First-principles data

## TiV₁₂Al₃ (space group #47)
r²SCAN results
log moment slope with log volume: 9.40

## VCoPdPt (space group #119)
r²SCAN results
log moment slope with log volume: 1.83
hydrostatic bulk modulus: 193 GPa

## Mn₂RhGe (space group #216)
r²SCAN results
log moment slope with log volume: 0.65
hydrostatic bulk modulus: 139 GPa

## LaYAl (space group #187)
r²SCAN results
log moment slope with log volume: 2.17
hydrostatic bulk modulus: 45.6 GPa

## CoNi₂ (space group #71)
r²SCAN results
log moment slope with log volume: 0.45
hydrostatic bulk modulus: 223 GPa

## Sc2Mg3Zr (space group P4/mmm)
r²SCAN results
log moment slope with log volume: 0.98
hydrostatic bulk modulus: 58.3 GPa

## Sc₁₂ZrAl₃ (space group #123)
r²SCAN results
log moment slope with log volume: 3.12
hydrostatic bulk modulus: 63.3 GPa

## Fe5Ni3 (space group Fmmm)
r²SCAN results
log moment slope with log volume: 0.56
hydrostatic bulk modulus: 182 GPa

## YRhBi₂ (space group #139)
r2SCAN+rVV10 results
log moment slope with log volume: 1.45
hydrostatic bulk modulus: 74.7 GPa

## Ni2TiS3 (space group P21/m)
r2SCAN+rVV10 results
log moment slope with log volume: 1.16
hydrostatic bulk modulus: 34.0 GPa

## quaternary Heusler MnCoRhSn
r²SCAN results
log moment slope with log volume: 0.46
hydrostatic bulk modulus: 166 GPa

## La₄ScMg₅ (space group #123)
r²SCAN results
log moment slope with log volume: 2.37
hydrostatic bulk modulus: 36.3 GPa

## WFeP2 (space group P63/mmc)
r²SCAN results
log moment slope with log volume: 1.75
hydrostatic bulk modulus: 193 GPa

## Mg3NbFe8 (space group R3m)
r²SCAN results
log moment slope with log volume: 0.98
hydrostatic bulk modulus: 108 GPa

## AgZn₂MnSe₄ (space group #121)
r²SCAN results
log moment slope with log volume: 0.47
hydrostatic bulk modulus: 58.4 GPa

## V₂MnRh₃ (space group #65)
r²SCAN results
log moment slope with log volume: 1.58
hydrostatic bulk modulus: 201 GPa

## ZrCoRhIn (space group F-43m)
r²SCAN results
log moment slope with log volume: 1.06
hydrostatic bulk modulus: 159 GPa

## Ba3HfRu2O9 (space group P63/mmc)
r²SCAN results
log moment slope with log volume: 0.42
hydrostatic bulk modulus: 146 GPa

## BiSc₆O₁₂ (space group #148)
r²SCAN results
log moment slope with log volume: 0.14
hydrostatic bulk modulus: 156 GPa

## Mn₂RhCu (space group #25)
r²SCAN results
log moment slope with log volume: 0.60
hydrostatic bulk modulus: 135 GPa

## Sc₈CoCu₂ (space group #12)
r²SCAN results
log moment slope with log volume: 2.16
hydrostatic bulk modulus: 71.1 GPa

## Fe6Si5 (space group C2/m)
r²SCAN results
log moment slope with log volume: 1.75
hydrostatic bulk modulus: 159 GPa